DFT results

| Crystal | Space group | Functional | Remark | Result |
|---|---|---|---|---|
| In2B2PSbAs2 | Pm, No. 6 | HSE03+SOC | doubtful: it relaxed to a cell whose proportions differ from the given one's by over 8% | volume of the conventional unit cell (Z = 1) 166.8 Å³; volume per atom 20.86 Å³ |
| MoSSe | P-6m2, No. 187 | PBE+D3(BJ) | - | volume of the conventional unit cell 110.5 Å³; number of formula units Z 2 |